Simulation summary

Calculations on the 121Sb Mössbauer spectrum of Cs3LaSb2O6 (P-3m1, No. 164) with r²SCAN yield an isomer shift (IS) at the Sb site relative to InSb of 0.50 mm/s, an e²qQ for Sb of 12.79 mm/s, an electric field gradient Vzz at Sb of -29.2 ×10²¹ V/m² and an asymmetry parameter of the electric field gradient at Sb of 0.00.